Computed values

[r²SCAN] monoclinic BaPd(SeO3)2 (space group C2/c): effective mass of electrons along the crystallographic b axis = 1.2 m_0
[r²SCAN+rVV10] tetragonal BaSnP2 (space group I-42d): m_e* in the ab plane = 0.45 m_0, electron effective mass along c = 0.83 m_0
[r²SCAN] hexagonal gadolinium(III) hydroxide: m_e* in the ab plane = 0.65 m_0, electron effective mass along c = 0.57 m_0
[r²SCAN+U] rhombohedral TlV(SO4)2 (space group R-3): m_e* in the ab plane = 6.8 m_0
[r²SCAN] monoclinic BaCoN3 (space group C2/m): electron effective mass m_e* at 6° from a = 2.7 m_0, effective mass of electrons along the crystallographic b axis = 4.6 m_0, electron effective mass at 6° from the normal to the ab plane = 19 m_0
[r²SCAN+U] orthorhombic AgMgCo2F8 (space group Amm2): effective mass of electrons along the crystallographic b axis = 9.0 m_0, m_e* along a = 12 m_0
[r²SCAN+rVV10] CuInGeSe4 (space group I-4): m_e* in the ab plane = 0.14 m_0, electron effective mass along c = 0.27 m_0
[r²SCAN+U] triclinic FeSc2TiO6 (space group P1): electron effective mass m_e* at 5° from a = 4.6 m_0, electron effective mass at 27° from [011] = 9.0 m_0, electron effective mass at 15° from [11−1] = 20 m_0